First-principles data

Task: estimate the r2SCAN result for ScNi3Si2 (P6/mmm).
Answer: states at the Fermi level 0.58 per eV per atom

Q: What does r2SCAN give for BaSr2Pt9 (R-3m)?
A: The states at the Fermi level is 0.51 per eV per atom.

Task: estimate the r2SCAN result for CaPdAgAu (I-4m2).
Answer: states at the Fermi level 0.25 per eV per atom

Task: estimate the r2SCAN result for Cu5AuGe (Cmmm).
Answer: states at the Fermi level 0.36 per eV per atom